Computed values

r2SCAN+rVV10 run on ScTlPo2 (space group #166) finished: avg. Bader charge (Sc) = 1.62 e, avg. Bader charge (Tl) = 0.43 e, avg. Bader charge (Po) = -1.03 e
r2SCAN run on LiMg4Os2H13 (space group #194) finished: bulk modulus = 68 GPa
HSE06 run on Hf3O3N2 (space group Cmcm), Cr on Hf's site, site 8f at 0 0.14 0.56 finished: double donor level (2+/+) above E_v = 0.43 eV, double donor level (2+/+) below E_c = 4.15 eV, donor level (+/0) above E_v = 0.79 eV, donor level (+/0) below E_c = 3.79 eV, acceptor level (0/−) above E_v = 1.42 eV, acceptor level (0/−) below E_c = 3.16 eV
PBE0 run on CaPbO3 (space group Pnma) finished: ΔH_f = -1.75 eV per atom
r2SCAN with HSE06 band edges run on BaGa2Si2O8 (space group #15), substitutional K on the Ba site (K_Ba), in the growth regime where the defect forms most readily (remark: further charges may be stable) finished: E_form (E_F at midgap) = 0.42 eV
r2SCAN run on Y3Cu4Al2 (space group #12) finished: imaginary dielectric function ε_2 (interband only) at 3 eV = 7.5, imaginary dielectric function ε_2 (interband only) at 5 eV = 8.0
r2SCAN run on SrNdAgS3 (space group #12) finished: energy separation ΔE to the next valence band = 0.44 eV
HSE06 run on MgAuF5 (space group C2/c) finished: calculated band gap = 4.33 eV